Calculated properties

When Li2CaUSe4 (lithium calcium uranium selenide) (space group P2/m, No. 10) is calculated with r2SCAN, the splitting between the top valence band and the next same-spin band is 0.37 eV.
When RbAgLaCl5 (rubidium silver lanthanum chloride) (space group C2/c, No. 15) is calculated with r2SCAN+rVV10, the electron effective mass at 4° from the c axis is 32 m_0.
We ran r2SCAN on the Ni-In compound NiIn6 (space group P4/mmm, No. 123) and found that its unscreened Drude plasma energy is 7.41 eV, its minimum unscreened plasma energy over polarizations is 7.10 eV, its lowest bulk plasmon energy is 11.57 eV, its Q_LSP (−ε′/ε″) at 633 nm is 1.1, its absorptance averaged over the solar spectrum in the opaque limit is 17 % and its visible transmittance T_vis at a film thickness of 10 nm is 15 %.
When NiTa2Te2O10 (space group P-1) (at 600 K) is calculated with r2SCAN+U, the phonon thermal conductivity (κ_ph) is 2.5 W/(m·K), the lattice thermal conductivity κ_pure of isotopically pure material is 2.5 W/(m·K), the phonon thermal conductivity for a grain size of 100 nm is 2.1 W/(m·K), the lattice component of thermal diffusivity is 0.81 mm²/s, the C_V is 3.04 MJ/(m³ K) and the anharmonic phonon linewidth as a percentage of phonon frequency (weighted by heat capacity) is 4.7.
When Ba2ZnTcO6 (barium zinc technetium oxide) (space group Fm-3m, No. 225) is calculated with r2SCAN, the EFG tensor eigenvalue V_zz for Ba is 0.00 ×10²¹ V/m², the EFG tensor eigenvalue V_zz for Zn is 0.00 ×10²¹ V/m², the EFG tensor eigenvalue V_zz for Tc is 0.00 ×10²¹ V/m², the EFG tensor eigenvalue V_zz for O is 4.71 ×10²¹ V/m², the asymmetry parameter of the electric field gradient at O is 0.00 and the modulus of the oxygen nuclear quadrupole coupling e²Qq/h is 2.92 MHz.
We ran r2SCAN+U on Ba4FeNbO8 (barium iron niobium oxide) (space group P2_1/c, No. 14) and found that its electron DOS effective mass is 3.7 m_0, its effective density of states in the conduction band at 300 K is 1.8e+20 cm^-3, its energy separation to the next conduction band of the same spin is 0.02 eV, its separation between the spin-up and spin-down conduction band minima is 0.07 eV, its m_h* is 13 m_0 and its m*_DOS,h is 9.3 m_0.
We ran LDA on V2Os (space group P-3m1) and found that its electronic DOS in a window of about ±0.2 eV centered on the Fermi energy is 0.577 states/eV per atom.
When the La-Mg-Al compound LaMg2Al10 (space group Fmmm, No. 69) is calculated with r2SCAN, the La-5d N(E_F) per eV per La atom is 0.77, the La-4f N(E_F) per eV per La atom is 0.17 and the Al-3p N(E_F) per eV per Al atom is 0.30.
We ran HSE06 on L12 TiPt3 (remark: doubtful) and found that its electronic DOS in a window of about ±0.2 eV centered on the Fermi energy is 0.215 states/eV per atom.
We ran HSE06 on Nb2Te2Se (space group C2/m) and found that its calculated band gap including spin-orbit coupling is 0.00 eV.
When Se on Cd's site in Cd3BeSe4 (space group P-43m) (in the growth that favours it most) is calculated with r2SCAN+rVV10 with HSE06 band edges, the midgap formation energy is 1.31 eV.
We ran r2SCAN on the (111) face of Ba-Ir-Pt-Zn compound Ba2IrPtZn6 (space group Fm-3m, No. 225) (top layer Pt, then BaZn3 and, on the other side, top layer BaZn3, then Ir) and found that its surface energy averaged over both terminations is 1.03 J/m² and its azimuthally averaged mean surface stress (tensile > 0) is 0.5 N/m.